{"formula": "C4 Fe1 La2 Mo3", "sg": "#21", "xc": "r2SCAN meta-GGA", "remark": "doubtful: the cell and its end members may not have kept one structure", "ΔH_mix relative to LaFe₂C₂ (I4/mmm) and LaMo₂C₂ (I4/mmm) [meV per atom]": 54.94}